r²SCAN run on boron oxide-II finished: refractive index for polarisation parallel to the a-axis = 1.716, refractive index for light polarized along the b axis = 1.686, index of refraction for c-polarized light = 1.699 [measured: B2O3 (B2O3-I (trigonal), P3121): refractive index 1.653 (single crystal, at 589 nm, in the basal plane, immersion); B2O3 (phase not stated): refractive index 1.615 (at 589 nm, along c)]